When Lu2O2S (P-3m1) is calculated with r2SCAN, the density is 8.95 g/cm³, the energy above competing phases is -96 meV/atom and the cohesive energy is 6.92 eV/atom. As measured, it has a density of 8.9 g/cm³.
We ran r2SCAN on KTiCl3 (Pnma) and found that its density is 2.49 g/cm³, its energy above competing phases is -13 meV/atom and its cohesive energy is 3.88 eV/atom.
We ran r²SCAN+rVV10 on Rb2LiRhBr6 (P-3m1) and found that its density is 4.38 g/cm³, its energy above competing phases is -9 meV/atom and its cohesive energy is 3.20 eV/atom.
When Li6PoO2 (Fd-3m) is calculated with r2SCAN, the density is 3.86 g/cm³, the energy above competing phases is 22 meV/atom and the cohesive energy is 3.56 eV/atom.
When K2NiF4-type Sr2CoO4 is calculated with r²SCAN+rVV10, the density is 5.61 g/cm³, the energy above competing phases is 5 meV/atom, the cohesive energy is 5.26 eV/atom and the states at Fermi level is 0.29 per eV per atom.
When NaScCl3 (Fddd) is calculated with r2SCAN, the density is 2.47 g/cm³, the energy above competing phases is 82 meV/atom and the cohesive energy is 3.89 eV/atom.
We ran vdW-DF3-opt2 on CsAuSe3 (C2/c) and found that its density is 6.16 g/cm³.
We ran PBE on WIr (Pnma) and found that its density is 20.56 g/cm³, its energy above competing phases is 77 meV/atom, its cohesive energy is 8.09 eV/atom and its states at Fermi level is 0.59 per eV per atom.
When Ba3W2O9 (Cm) is calculated with r2SCAN, the density is 7.68 g/cm³ and the cohesive energy is 6.32 eV/atom.
When LiBi3O4I2 (Cmcm) is calculated with r²SCAN+rVV10, the density is 7.68 g/cm³, the energy above competing phases is -40 meV/atom and the cohesive energy is 3.72 eV/atom.
When TaW2 (P-3m1) is calculated with PBEsol, the density is 18.74 g/cm³, the mean distance to the nearest neighbour is 2.753 Å, the lattice constant a is 4.506 Å, the lattice constant c is 2.765 Å and the mean distance from the W site to its 8 nearest neighbours is 2.759 Å.
We ran r²SCAN+rVV10 on Ca(SCN)2 (Immm) and found that its density is 2.01 g/cm³, its energy above competing phases is 253 meV/atom and its cohesive energy is 5.24 eV/atom.
We ran r²SCAN+U on CdMn2O3 (Imm2) and found that its density is 5.26 g/cm³.
When NaLi6TaO6 (R-3m) is calculated with r2SCAN, the density is 4.16 g/cm³, the energy above competing phases is 19 meV/atom and the cohesive energy is 4.89 eV/atom.
When Heusler ScCu2Ga (Fm-3m) is calculated with r2SCAN, the density is 6.97 g/cm³, the cohesive energy is 4.06 eV/atom and the states at Fermi level is 0.32 per eV per atom.
When Li4IrPdPt2 (P-6m2) is calculated with r²SCAN+rVV10, the density is 11.15 g/cm³, the energy above competing phases is 16 meV/atom, the cohesive energy is 4.28 eV/atom and the states at Fermi level is 0.39 per eV per atom.